- chalcopyrite BeGeAs$_2$, temperature: 300: self-consistent phonons (a learned potential corrected by r²SCAN, on DFT's structure as the potential relaxed it when warm) lowest static frequency in the superlattice at 300 K by SCPH in a potential corrected to r2SCAN 52 cm⁻¹, static frequency of the softest mode that doubles the cell at 300 K by SCPH in a potential corrected to r2SCAN 76 cm⁻¹, static frequency of the lowest optical mode at Γ at 300 K by SCPH in a potential corrected to r2SCAN 104 cm⁻¹, static frequency of the lowest optical mode at Γ, if it's polar, at 300 K by SCPH in a potential corrected to r2SCAN 104 cm⁻¹, anharmonicity σ at 300 K by SCPH in a potential corrected to r2SCAN 0.18, volume at 300 K by SCPH in a potential corrected to r2SCAN 19.94 Å³ per atom
- RbRhTe2 (space group R-3m), temperature: 300: self-consistent phonons (a learned potential corrected by r²SCAN+rVV10, on DFT's structure as the potential relaxed it when warm) lowest static frequency in the superlattice at 300 K by SCPH in a potential corrected to r2SCAN 29 cm⁻¹, static frequency of the softest mode that doubles the cell at 300 K by SCPH in a potential corrected to r2SCAN 29 cm⁻¹, static frequency of the lowest optical mode at Γ at 300 K by SCPH in a potential corrected to r2SCAN 65 cm⁻¹, static frequency of the lowest optical mode at Γ, if it's polar, at 300 K by SCPH in a potential corrected to r2SCAN 65 cm⁻¹, anharmonicity σ at 300 K by SCPH in a potential corrected to r2SCAN+rVV10 0.20, volume at 300 K by SCPH in a potential corrected to r2SCAN 29.28 Å³ per atom
- trigonal Ca$_2$OF$_2$ (space group P$\bar{3}$m1, No. 164), temperature: 300: self-consistent phonons (a learned potential corrected by r²SCAN, on DFT's structure as the potential relaxed it when warm) lowest static frequency in the superlattice at 300 K by SCPH in a potential corrected to r2SCAN 56 cm⁻¹, static frequency of the softest mode that doubles the cell at 300 K by SCPH in a potential corrected to r2SCAN 103 cm⁻¹, static frequency of the lowest optical mode at Γ at 300 K by SCPH in a potential corrected to r2SCAN 153 cm⁻¹, anharmonicity σ at 300 K by SCPH in a potential corrected to r2SCAN 0.26, volume at 300 K by SCPH in a potential corrected to r2SCAN 13.86 Å³ per atom, vibrational free energy at 300 K by SCPH in a potential corrected to r2SCAN 20.1 meV per atom
- scheelite strontium tungstate, temperature: 300: self-consistent phonons (a learned potential corrected by r²SCAN, on DFT's structure as the potential relaxed it when warm) lowest static frequency in the superlattice at 300 K by SCPH in a potential corrected to r2SCAN 53 cm⁻¹, static frequency of the softest mode that doubles the cell at 300 K by SCPH in a potential corrected to r2SCAN 53 cm⁻¹, static frequency of the lowest optical mode at Γ at 300 K by SCPH in a potential corrected to r2SCAN 76 cm⁻¹, anharmonicity σ at 300 K by SCPH in a potential corrected to r2SCAN 0.19, volume at 300 K by SCPH in a potential corrected to r2SCAN 14.86 Å³ per atom, vibrational free energy at 300 K by SCPH in a potential corrected to r2SCAN 32.0 meV per atom
- orthorhombic SnBaS$_3$ (space group Pnma, No. 62), temperature: 300: self-consistent phonons (a learned potential corrected by r²SCAN+rVV10, on DFT's structure as the potential relaxed it when warm) lowest static frequency in the superlattice at 300 K by SCPH in a potential corrected to r2SCAN 27 cm⁻¹, static frequency of the softest mode that doubles the cell at 300 K by SCPH in a potential corrected to r2SCAN 27 cm⁻¹, static frequency of the lowest optical mode at Γ at 300 K by SCPH in a potential corrected to r2SCAN 47 cm⁻¹, anharmonicity σ at 300 K by SCPH in a potential corrected to r2SCAN+rVV10 0.22, volume at 300 K by SCPH in a potential corrected to r2SCAN 24.72 Å³ per atom, vibrational free energy at 300 K by SCPH in a potential corrected to r2SCAN -19.2 meV per atom
- Na2Li2Cu2Se3 (space group I4mm), temperature: 300: self-consistent phonons (a learned potential corrected by r²SCAN, on DFT's structure as the potential relaxed it when warm) lowest static frequency in the superlattice at 300 K by SCPH in a potential corrected to r2SCAN 17 cm⁻¹, static frequency of the softest mode that doubles the cell at 300 K by SCPH in a potential corrected to r2SCAN 20 cm⁻¹, static frequency of the lowest optical mode at Γ at 300 K by SCPH in a potential corrected to r2SCAN 27 cm⁻¹, static frequency of the lowest optical mode at Γ, if it's polar, at 300 K by SCPH in a potential corrected to r2SCAN 27 cm⁻¹, anharmonicity σ at 300 K by SCPH in a potential corrected to r2SCAN 0.42, volume at 300 K by SCPH in a potential corrected to r2SCAN 18.86 Å³ per atom
- cubic InTlCl$_2$ (space group Fm$\bar{3}$m, No. 225), temperature: 300: self-consistent phonons (a learned potential corrected by r²SCAN+rVV10, on DFT's structure as the potential relaxed it when warm) lowest static frequency in the superlattice at 300 K by SCPH in a potential corrected to r2SCAN 6 cm⁻¹, static frequency of the softest mode that doubles the cell at 300 K by SCPH in a potential corrected to r2SCAN 6 cm⁻¹, static frequency of the lowest optical mode at Γ at 300 K by SCPH in a potential corrected to r2SCAN 41 cm⁻¹, static frequency of the lowest optical mode at Γ, if it's polar, at 300 K by SCPH in a potential corrected to r2SCAN 41 cm⁻¹, anharmonicity σ at 300 K by SCPH as relaxed by a learned potential corrected to r2SCAN+rVV10 0.62, vibrational free energy at 300 K by SCPH in a potential corrected to r2SCAN -95.2 meV per atom
- rock-salt thallium(I) chloride, temperature: 300: self-consistent phonons (a learned potential corrected by r²SCAN+rVV10, on DFT's structure as the potential relaxed it when warm) lowest static frequency in the superlattice at 300 K by SCPH in a potential corrected to r2SCAN 9 cm⁻¹, static frequency of the softest mode that doubles the cell at 300 K by SCPH in a potential corrected to r2SCAN 10 cm⁻¹, static frequency of the lowest optical mode at Γ at 300 K by SCPH in a potential corrected to r2SCAN 78 cm⁻¹, static frequency of the lowest optical mode at Γ, if it's polar, at 300 K by SCPH in a potential corrected to r2SCAN 78 cm⁻¹, anharmonicity σ at 300 K by SCPH as relaxed by a learned potential corrected to r2SCAN+rVV10 0.46, vibrational free energy at 300 K by SCPH in a potential corrected to r2SCAN -97.4 meV per atom
- GeSi (space group P63mc), temperature: 300: self-consistent phonons (a learned potential corrected by r²SCAN, on DFT's structure as the potential relaxed it when warm) lowest static frequency in the superlattice at 300 K by SCPH in a potential corrected to r2SCAN 42 cm⁻¹, static frequency of the softest mode that doubles the cell at 300 K by SCPH in a potential corrected to r2SCAN 42 cm⁻¹, static frequency of the lowest optical mode at Γ at 300 K by SCPH in a potential corrected to r2SCAN 66 cm⁻¹, anharmonicity σ at 300 K by SCPH in a potential corrected to r2SCAN 0.15, volume at 300 K by SCPH in a potential corrected to r2SCAN 21.43 Å³ per atom, vibrational free energy at 300 K by SCPH in a potential corrected to r2SCAN 12.2 meV per atom
- TlInBr2 (space group Fm-3m), temperature: 300: self-consistent phonons (a learned potential corrected by r²SCAN+rVV10, on DFT's structure as the potential relaxed it when warm) lowest static frequency in the superlattice at 300 K by SCPH in a potential corrected to r2SCAN 13 cm⁻¹, static frequency of the softest mode that doubles the cell at 300 K by SCPH in a potential corrected to r2SCAN 14 cm⁻¹, static frequency of the lowest optical mode at Γ at 300 K by SCPH in a potential corrected to r2SCAN 34 cm⁻¹, static frequency of the lowest optical mode at Γ, if it's polar, at 300 K by SCPH in a potential corrected to r2SCAN 34 cm⁻¹, anharmonicity σ at 300 K by SCPH as relaxed by a learned potential corrected to r2SCAN+rVV10 0.57, vibrational free energy at 300 K by SCPH in a potential corrected to r2SCAN -110.4 meV per atom
- YCu2ScTe4 (space group P2/m), temperature: 300: self-consistent phonons (a learned potential corrected by r²SCAN, on DFT's structure as the potential relaxed it when warm) lowest static frequency in the superlattice at 300 K by SCPH in a potential corrected to r2SCAN 24 cm⁻¹, static frequency of the softest mode that doubles the cell at 300 K by SCPH in a potential corrected to r2SCAN 24 cm⁻¹, static frequency of the lowest optical mode at Γ at 300 K by SCPH in a potential corrected to r2SCAN 53 cm⁻¹, anharmonicity σ at 300 K by SCPH in a potential corrected to r2SCAN 0.29, volume at 300 K by SCPH in a potential corrected to r2SCAN 28.33 Å³ per atom, vibrational free energy at 300 K by SCPH in a potential corrected to r2SCAN -48.2 meV per atom